Calculated properties

| Crystal | Symmetry | Method | Result | measured |
|---|---|---|---|---|
| alpha-La₂S₃ | - | HSEsol | calculated minimum direct band gap 1.57 eV | La2S3 (γ, Th3P4-defect structure, I-43d): optical gap 2.9 eV |
| MgMo₂O₄ | Fd3̄m | HSE06 hybrid DFT | calculated minimum direct band gap 2.62 eV; theoretical density 5.71 g cm⁻³ | - |
| BaCo₂O₄ | I4₁/a | HSE06 hybrid DFT | calculated minimum direct band gap 3.00 eV | - |
| Rb₂TiCl₂F₄ | C2/m | HSE06 hybrid DFT | calculated minimum direct band gap 4.95 eV; calculated Eg^SOC 4.90 eV | - |
| NaYSe₂ | R3̄m | HSE06 hybrid DFT | calculated minimum direct band gap 3.72 eV; calculated Eg^SOC 2.52 eV | - |
| Ba₄ThO₆ | R3̄c | HSE06 hybrid DFT | calculated minimum direct band gap 4.68 eV | - |
| Na₂YMoF₈ | P2/m | HSE06 hybrid DFT | calculated minimum direct band gap 4.12 eV | - |
| BaGaAlTe₄ | P4/nbm | r2SCAN+rVV10 | calculated minimum direct band gap 1.30 eV; calculated Eg^SOC 1.05 eV | - |
| NaTi₂SbO₆ | P4mm | HSE06 hybrid DFT | calculated minimum direct band gap 4.30 eV; calculated Eg^SOC 3.16 eV; calculated SOC-corrected minimum direct gap 4.25 eV | - |
| Na₄MoO₂N₂ | P1̄ | r2SCAN meta-GGA | calculated minimum direct band gap 2.78 eV | - |
| PtSnS4 | P2/m | r2SCAN+rVV10 | calculated minimum direct band gap 1.57 eV; calculated Eg^SOC 1.26 eV | - |
| LaY₃O₆ | Ia3̄ | GW (G₀W₀@r2SCAN) | calculated minimum direct band gap 5.97 eV; spectral weight of the quasiparticle peak at the VBM 0.77; Z_CBM 0.84; calculated Eg^SOC 5.86 eV; calculated SOC-corrected minimum direct gap 5.95 eV | - |